Calculated properties

With r²SCAN, we obtain for Ba4SrF10 (I4/m, No. 87) an n-type DOS effective mass of 0.52 m_e, a NC (300 K) of 9.4e+18 cm⁻³, an energy offset of the second conduction band from the first of 0.55 eV, an effective mass (holes) of 10 m_e, a valence band DOS mass of 23 m_e and a VB effective density of states at 300 K of 2.7e+21 cm⁻³.
With r2SCAN+rVV10, we obtain for γ-glycine (C2H5O2N) an n-type DOS effective mass of 2.6 m_e, a NC (300 K) of 1.1e+20 cm⁻³, an energy offset of the second conduction band from the first of 0.26 eV, an effective mass (holes) of 7.7 m_e, a valence band DOS mass of 20 m_e and a VB effective density of states at 300 K of 2.2e+21 cm⁻³.
Calculations on Na3Cr2TiS6 (C2/m) with r²SCAN yield an n-type DOS effective mass of 6.9 m_e, a NC (300 K) of 4.6e+20 cm⁻³, an energy of the next same-spin conduction band above the lowest conduction band of 0.00 eV, an effective mass (holes) of 7.7 m_e, a valence band DOS mass of 14 m_e and a VB effective density of states at 300 K of 1.3e+21 cm⁻³.
With r2SCAN+U+rVV10, we obtain for CsLiVCl6 (P312) an n-type DOS effective mass of 12 m_e, a NC (300 K) of 1.1e+21 cm⁻³, an energy of the next same-spin conduction band above the lowest conduction band of 0.00 eV, an energy separation to the opposite-spin conduction band minimum of 0.85 eV, an effective mass (holes) of 13 m_e and a valence band DOS mass of 7.9 m_e.
With r2SCAN+rVV10, we obtain for C16H28CuN2O10S4 (P-1, No. 2) an n-type DOS effective mass of 2.8 m_e, a NC (300 K) of 1.2e+20 cm⁻³, an energy of the next same-spin conduction band above the lowest conduction band of 0.28 eV, an energy separation to the opposite-spin conduction band minimum of 0.00 eV, an effective mass (holes) of 24 m_e and a valence band DOS mass of 7.7 m_e.
With r²SCAN, we obtain for BaCoN3 (C2/m, No. 12) an n-type DOS effective mass of 5.8 m_e, a NC (300 K) of 3.5e+20 cm⁻³, an energy of the next same-spin conduction band above the lowest conduction band of 0.03 eV, an effective mass (holes) of 1.4 m_e, a valence band DOS mass of 4.3 m_e and a VB effective density of states at 300 K of 2.3e+20 cm⁻³.
With r2SCAN+rVV10, we obtain for C6H8Cl2N4S2 (P21/c) an n-type DOS effective mass of 12 m_e, a NC (300 K) of 1e+21 cm⁻³, an energy offset of the second conduction band from the first of 0.00 eV, an effective mass (holes) of 1.7 m_e, a valence band DOS mass of 1.7 m_e and a VB effective density of states at 300 K of 5.5e+19 cm⁻³.
Calculations on Al2SiSe (I-42d, No. 122) with r²SCAN yield an n-type DOS effective mass of 0.63 m_e, a NC (300 K) of 1.3e+19 cm⁻³, an energy offset of the second conduction band from the first of 0.00 eV, an effective mass (holes) of 0.59 m_e, a valence band DOS mass of 2.3 m_e and a VB effective density of states at 300 K of 8.6e+19 cm⁻³.
Calculations on RbBa2ReN4 (Pmn21, No. 31) with r²SCAN yield an n-type DOS effective mass of 1.3 m_e, a NC (300 K) of 3.7e+19 cm⁻³, an energy offset of the second conduction band from the first of 0.46 eV, an effective mass (holes) of 4.8 m_e, a valence band DOS mass of 6.0 m_e and a VB effective density of states at 300 K of 3.7e+20 cm⁻³.
With r2SCAN+U, we obtain for Li5FeBr8 (Cmmm, No. 65) an n-type DOS effective mass of 17 m_e, a NC (300 K) of 1.8e+21 cm⁻³, an energy of the next same-spin conduction band above the lowest conduction band of 0.02 eV, an effective mass (holes) of 3.1 m_e, a valence band DOS mass of 3.8 m_e and a VB effective density of states at 300 K of 1.9e+20 cm⁻³.
Calculations on Ni3OF5 (Pmn21, No. 31) with r2SCAN+U yield an n-type DOS effective mass of 28 m_e, a NC (300 K) of 3.8e+21 cm⁻³, an energy of the next same-spin conduction band above the lowest conduction band of 0.00 eV, an effective mass (holes) of 4.0 m_e, a valence band DOS mass of 4.1 m_e and a VB effective density of states at 300 K of 2.1e+20 cm⁻³.
Calculations on SrMoO4 (C2/m, No. 12) with r²SCAN yield an n-type DOS effective mass of 2.1 m_e, a NC (300 K) of 7.6e+19 cm⁻³, an energy offset of the second conduction band from the first of 0.16 eV, an effective mass (holes) of 20 m_e, a valence band DOS mass of 14 m_e and a VB effective density of states at 300 K of 1.4e+21 cm⁻³.
Calculations on CsZnCrTe3 (P21/m, No. 11) with r2SCAN+rVV10 yield an n-type DOS effective mass of 0.39 m_e, a NC (300 K) of 6.1e+18 cm⁻³, an energy of the next same-spin conduction band above the lowest conduction band of 0.34 eV, an energy separation to the opposite-spin conduction band minimum of 0.99 eV, an effective mass (holes) of 0.71 m_e and a valence band DOS mass of 0.68 m_e.
With r2SCAN+rVV10, we obtain for CdZnTe2 (P3m1, No. 156) an n-type DOS effective mass of 0.11 m_e, a NC (300 K) of 9.5e+17 cm⁻³, an energy offset of the second conduction band from the first of 0.83 eV, an effective mass (holes) of 0.77 m_e, a valence band DOS mass of 1.3 m_e and a VB effective density of states at 300 K of 3.6e+19 cm⁻³.
Calculations on Se (C2/c, No. 15) with r2SCAN+rVV10 yield an n-type DOS effective mass of 0.37 m_e, a NC (300 K) of 5.6e+18 cm⁻³, an energy offset of the second conduction band from the first of 0.69 eV, an effective mass (holes) of 0.31 m_e, a valence band DOS mass of 0.97 m_e and a VB effective density of states at 300 K of 2.4e+19 cm⁻³. As measured, Se (trigonal, P3121) has a hole mass of 1.4 m_e (density-of-states).
With r2SCAN+U, we obtain for Ti3TaO8 (P1, No. 1) an n-type DOS effective mass of 13 m_e, a NC (300 K) of 1.1e+21 cm⁻³, an energy of the next same-spin conduction band above the lowest conduction band of 0.01 eV, a valence band DOS mass of 25 m_e, a VB effective density of states at 300 K of 3.1e+21 cm⁻³ and a splitting between the top valence band and the next same-spin band of 2.56 eV.